First-principles data

With r2SCAN meta-GGA, we obtain for the (111) surface of Hf2CoAs (P21/m) a surface energy of 1.6 J/m2. With r²SCAN+rVV10, we obtain for the (110) surface plane of LiSiF5 (C2/c, No. 15) a surface energy of 0.3 J/m2. Calculations on the (0001) surface plane of In2Sb4Se9 (P-3c1, No. 165) with r²SCAN+rVV10 yield a surface energy of 0.2 J/m2. Calculations on the (010) surface plane of NbHf3CN2 (Imm2, No. 44) (11.3 Å film) with r2SCAN meta-GGA yield a surface energy of 1.6 J/m2.